DFT results

Calculations on the In_Sn defect in BBiS₄Sn in P2₁, #4 with r2SCAN+rVV10 with HSE06 band edges (remark: further charges may be stable) yield a transition level above valence band (+1/-1) of 0.96 eV and a transition level below conduction band (+1/-1) of 1.09 eV.
With r2SCAN meta-GGA, we obtain for LiMg₂S₄Y in P2/m, #10 a formation energy of -1.87 eV per atom.